First-principles data

With DFT-r2SCAN, we obtain for Ba<sub>3</sub>Y<sub>2</sub>O<sub>6</sub> [#55] an elastic tensor component C<sub>11</sub> of 177 GPa, an elastic tensor component C<sub>12</sub> of 57.8 GPa, an elastic tensor component C<sub>13</sub> of 46.1 GPa, an elastic tensor component C<sub>22</sub> of 108 GPa, an elastic tensor component C<sub>23</sub> of 44.3 GPa and an elastic tensor component C<sub>33</sub> of 173 GPa. With DFT-r2SCAN, we obtain for Si<sub>4</sub>O<sub>7</sub>Te [#36] (remark: with most of the surface rearranged) a Wulff shape flatness of 1.17. Calculations on Ta<sub>6</sub>CoRu<sub>5</sub> [#12] with DFT-r2SCAN (remark: metallic, and in good metals electrons carry most of the heat) yield a Pugh ratio (K/G) of 2.93, a compressional wave velocity of 5.04 km/s, a v<sub>t</sub> of 2.44 km/s, a mean acoustic wave velocity of 2.74 km/s, a characteristic Debye temperature Θ of 327 K and a κ<sub>ph</sub>,min of 0.89 W/(m K). Calculations on Y<sub>3</sub>Ag [#62] with DFT-r2SCAN yield an Y 4d projected DOS at the Fermi level (states/eV per Y atom) of 0.65 and an Ag 4d projected DOS at the Fermi level (states/eV per Ag atom) of 0.039. Calculations on Pb3SSeSnTe2 [Cm, no. 8] ((1,1) superlattice) with DFT-PBEsol (remark: doubtful: the gap is so narrow that the bands may be inverted) yield a directional harmonic mean hole mass ⟨1/m<sub>h</sub>*⟩⁻¹ of 0.111 m_e. Calculations on Ga<sub>Al</sub>-Hf<sub>Al</sub> in theta-aluminium oxide with DFT-HSE06 yield a μ<sub>spin</sub>(q = +1) of 0 μ_B and a μ<sub>spin</sub>(q = -1) of 0 μ_B. Calculations on NbCoGe [F-43m] with DFT-r2SCAN yield a splitting of the top two valence bands of 0.00 eV. With HISS, we obtain for In<sub>2</sub>TaAsO<sub>8</sub> [#65] a CBM effective mass of 0.62 m_e. Calculations on n-type conduction in ordered GaSb<sub>0.5</sub>P<sub>0.5</sub> [#122] with HSE06+SOC yield a (PF/τ)_max (300 K, abs(S) ≥ 100 μV/K) of 23 ×10¹⁰ W/(m K² s). Calculations on Sc<sub>2</sub>VRh<sub>5</sub>B<sub>2</sub> [#127] with DFT-r2SCAN yield a Sc 3d orbital occupancy per atom of 1.7, an occupied Sc 3d band center relative to the Fermi level of -2.99 eV, a V 3d orbital occupancy per atom of 3.7, an occupied V 3d band center relative to the Fermi level of -2.29 eV, a Rh 4d orbital occupancy per atom of 8.2 and an occupied Rh 4d band center relative to the Fermi level of -3.50 eV. Calculations on SrCrO4 [P21/c] with DFT-r2SCAN yield a shortest Cr–O distance of 1.63 angstrom and a shortest Sr–O distance of 2.58 angstrom. Calculations on AgSb<sub>4</sub>Se<sub>7</sub> [#164] with r2SCAN+rVV10 yield an elastic shear modulus of 18 GPa and a modulus of elasticity of 47 GPa. With r2SCAN+SOC, we obtain for holes in SrCu<sub>2</sub>GeS<sub>4</sub> [#154] a S (300 K, doping 1e+18 cm⁻³) of 514 uV/K, a S (300 K, doping 1e+19 cm⁻³) of 320 uV/K, a S (300 K, doping 1e+20 cm⁻³) of 146 uV/K and a S (300 K, doping 1e+21 cm⁻³) of 48 uV/K. Calculations on ScGa(BO<sub>3</sub>)<sub>2</sub> [#148] (for T = 600 K) with DFT-r2SCAN yield a lattice thermal conductivity κ<sub>L</sub> of an individual 100 nm crystallite along the a axis of 6.0 W/(m K), a lattice thermal conductivity along the b axis within a single 100 nm grain of 6.0 W/(m K) and a κ<sub>L</sub> along c in a single 100 nm grain of 4.4 W/(m K). Calculations on Sc<sub>3</sub>Ru<sub>3</sub>AsP<sub>2</sub> [#189] with DFT-r2SCAN yield an average Bader charge of Sc of 1.61 e, an average Bader charge of Ru of -0.55 e, an average Bader charge of As of -0.48 e and an average Bader charge of P of -1.35 e. Calculations on Y<sub>2</sub>MgCu [#63] with DFT-r2SCAN yield an Y 4d projected DOS at the Fermi level (states/eV per Y atom) of 1.21 and a Cu 3d projected DOS at the Fermi level (states/eV per Cu atom) of 0.099.